Computed values

According to MACE-MPA-0 (machine-learned potential), the (10-10) surface of Ti3MoAl2 (P-3m1, trigonal) (7.7 Å film) has a surface energy of 1.97 J/m2.
At the DFT-r2SCAN level, Zn3WN4 (I-42m, tetragonal) shows a shear modulus of 68.1 GPa, a Young's modulus of 179 GPa, a Poisson ratio of 0.32, a density of 7.46 g/cm³, a hydrostatic bulk modulus of 163 GPa and a universal anisotropy index of 0.55.
At the r2SCAN+rVV10 level, Cmcm ZrSi2(010) on Im-3 IrAs3(100) (remark: this method failed a lab check: work of separation) shows a work of separation of 2.41 J/m².
At the DFT-HSE06 level, the (011) surface of ZnScInSe3 (Cmcm, orthorhombic) (Zn-terminated, with 2 Se beneath, from the bulk band edges) shows a surface ionization energy of 4.97 eV.
According to r2SCAN+SOC, Ru2CuAl3 (Cmmm) has a volume of 13.1 Å³/atom.
According to DFT-r2SCAN, amorphous Pd81Si14Cu5 (remark: a learned potential made the glass) has a density of 10.5 g/cm³.
According to DFT-PBEsol, the (11-20) surface of InBP2 (R3m, rhombohedral) (3.6 Å film) has a surface energy of 0.22 J/m2.
At the DFT-r2SCAN level, amorphous 76Al2O3·24B2O3 (remark: a learned potential made the glass) shows a static dielectric constant of 6.910.
According to r2SCAN+rVV10, Cs3Br2F (Cmcm, orthorhombic) has an electron mass (along c) of 0.37 m_e, an electron mass (along a) of 0.52 m_e and an electron mass (along b) of 0.56 m_e.
According to DFT-r2SCAN, Y2ScIn2 (P4/mbm, tetragonal) has a mean Bader basin volume (Y) of 19.2 Å³, a mean Bader basin volume (Sc) of 19.8 Å³ and a mean Bader basin volume (In) of 39.4 Å³.
According to DFT-r2SCAN, ordered Sn0.5Ge2.5N4 (F-43m, cubic) (-1.6% biaxial strain in the (001) plane) has a calculated band gap of 2.33 eV.
According to r2SCAN+U, RbBa2V2F11 (I4/mmm, tetragonal) has a field gradient Vzz (Rb) of -3.45 ×10²¹ V/m², a field gradient's asymmetry (Rb) of 0.00, a quadrupole coupling size (Rb) of 11.1 MHz, a highest NQR line (Rb) of 5.56 MHz, a field gradient Vzz (Ba) of -2.41 ×10²¹ V/m² and a field gradient's asymmetry (Ba) of 0.00.
At the DFT-r2SCAN level, Sr2ZnSi (Amm2, orthorhombic) shows a mean interband ε2 from 800 to 2500 nm of 19.
According to r2SCAN+rVV10, La8GeP3Te4 (R-3m, rhombohedral) has a bulk modulus of 66 GPa.
According to r2SCAN+U, MnInPuCl6 (P-31c, trigonal) has a quadrupole coupling size (In) of 16.6 MHz, a highest NQR line (In) of 2.75 MHz, a field gradient Vzz (Cl) of -5.47 ×10²¹ V/m², a field gradient's asymmetry (Cl) of 0.36, a quadrupole coupling size (Cl) of 10.8 MHz and a highest NQR line (Cl) of 5.52 MHz.
At the DFT-HSE06 level, YGaO2Te (P4mm, tetragonal) (remark: without LO-TO splitting) shows a highest zone-center phonon of 511 cm-1.